DFT results

r²SCAN with HSE06 band edges gives zirconium on the antimony site (ZrSb) in antimonous sulfate (Sb2(SO4)3) (P21/c, No. 14) (Wyck. 4e, frac. coords 0.12 0.2 0.44, defect's lowest-energy growth limit) a ΔHf (EF = E_VBM + Eg/2) of 1.29 eV.
DFT (PBEsol) gives Pb2ZnSSe2 (P-3m1, No. 164) a frequency of the lowest Γ-point optical mode (negative values denote imaginary frequencies) of 36.28 cm⁻¹.
r2SCAN meta-GGA predicts that SrPdO2 (Cmme, No. 67) has a reflection dip wavelength λ_dip of 530 nm and a reflectivity at the dip wavelength of 16 %.
r2SCAN meta-GGA predicts that silicon on the gallium site (SiGa) (site 2 of 2) in ordered Ga0.6Al0.4As (I-4m2, No. 119) (site fraction 1/9) has an energy of substitution of 1.9 eV.
HSE06 hybrid DFT gives vanadium on the tungsten site in tungsten(VI) oxytetrafluoride (WOF4) (I4, No. 79) a charge-state transition level (0/+) referenced to the VBM of 1.45 eV, a charge-state transition level (0/+) under the CBM of 4.83 eV, a charge-state transition level (-/0) referenced to the VBM of 2.41 eV and a charge-state transition level (-/0) under the CBM of 3.87 eV.
HSE06 hybrid DFT gives aluminum on the tin site (AlSn) in BeZnSn2As4 (I-4, No. 82) (2d site at (0, 0.5, 0.75)) a charge-state transition level (-/0) referenced to the VBM of 0.03 eV and a charge-state transition level (-/0) under the CBM of 1.12 eV.
HSEsol predicts that Na2Te (Fm-3m) has a calculated smallest direct gap of 2.84 eV.
r2SCAN meta-GGA predicts that Mg3Al (Fmmm) has a volume per atom of 21 Å3/atom.
r2SCAN meta-GGA gives Sr2Rh3Si (R-3m, No. 166) a maximum ρλ over the transport axes of 19.3 ×10⁻¹⁶ Ω m².
r²SCAN+rVV10 gives Rb3NpPu2S6 (C2/m, No. 12) a magnetic moment of 1.2 μB per atom.
r2SCAN meta-GGA predicts that the Se 3d core level of ordered MoSe0.5S1.5 (P3m1, No. 156) (reference: 2H-NbSe2, in space group 194) has a binding energy relative to the valence band maximum of 54.09 eV, a core-electron binding energy shift (ΔCEBE) of 0.99 eV, a ΔBE (initial-state contribution) of 0.67 eV and a relaxation contribution to the binding energy shift of 0.32 eV.
SCAN+rVV10 predicts that a neutral In interstitial in In2Al4P5Sb (P3m1) (36-atom cell) (remark: doubtful) has a net spin magnetization integrated over the cell of 0.333 μ_B and a maximum atom-resolved spin moment of 0.014 μ_B.
r²SCAN+rVV10 with HSE06 band edges gives antimony on the germanium site (SbGe) in Ba2GeS4 (Pnma, No. 62) (growth conditions giving the lowest defect formation energy) (remark: The perfect crystal gains by a distortion that a defect or a carrier set off in another calculation, so it is probably unstable at 0 K, and these numbers are for the undistorted form) a ΔHf (EF = E_VBM + Eg/2) of 1.11 eV.
HSE06 hybrid DFT gives migration of the boron interstitial in rock-salt magnesium monoxide (Fm-3m, No. 225) (-1 charge state, unpaired electrons: 2) a migration barrier for 3D percolation of 3.10 eV.
r2SCAN meta-GGA predicts that MnFeCoSb (F-43m, No. 216) has a volume per atom of 13 Å3/atom.
revTPSS gives BaPt2Ga2 (I4/mmm, No. 139) (remark: doubtful: it includes the strain energy of another functional's geometry) an enthalpy of formation of -0.7 eV/atom.
Measurements on Cu2ZnSnS4 (I-4) find a surface ionisation energy of 5.28 eV (single crystal, XPS). HSE06 hybrid DFT gives the (101) stannite-type copper zinc tin sulphide surface (top layer half a plane of Zn, then S, from the bulk band edges) a surface IP of 5.7 eV.
r²SCAN+rVV10 predicts that Rb3ZnBr5 (Pnma, No. 62) has a root-mean-square displacement of Rb along one axis at 298 K of 0.178 Å, a root-mean-square displacement of Zn along one axis at 298 K of 0.150 Å and a root-mean-square displacement of Br along one axis at 298 K of 0.184 Å.
GFN1-xTB (tight binding) predicts that B3GaP4 (P3m1, No. 156) has a shear modulus (VRH average) of 76.28 GPa, an isotropic Young's modulus in the Voigt–Reuss–Hill (VRH) scheme of 189.2 GPa, a C11 of 234.8 GPa, a C12 of 56.08 GPa, a C13 of 51.21 GPa and a C33 of 312.7 GPa.
HSE06 hybrid DFT predicts that Na4Mn3NbS8 (R-3m) has a calculated energy gap for one spin direction of 1.97 eV.
SevenNet-l3i5+D3(BJ) (machine-learned potential) predicts that a sheet of CdSbI (P21/m, No. 11) (1-layer-thick film) has an enthalpy of formation of -0.3 eV/atom.
r2SCAN meta-GGA predicts that SrAu6Ge2 (C2/m, No. 12) has a DOS(EF) (with SOC) of 0.31 per eV per atom.
PBEsol with spin–orbit coupling predicts that Hf6CoBi2 (P-62m, No. 189) has a plasma frequency ωp of 3.2 eV, an rms Fermi velocity of 0.37 ×10⁶ m/s, a DOS at EF summed over both spin channels of 0.59 per eV per atom, an electron-phonon interaction constant λel-ph of 0.46, a transport electron-phonon coupling constant of 0.59 and an energy below which phonons contribute 50% of the transport coupling constant λtr of 8.5 meV.
r²SCAN+rVV10 predicts that the Mg(OH)2(0001) (P-3m1)/IrO2(101) (P42/mnm) interface (remark: an idealized interface; this method failed its lab check) has an ion-relaxed inverse interfacial capacitance Ci⁻¹ of -13.5 m²/F and a relaxed-ion EOT penalty of -4.7 Å.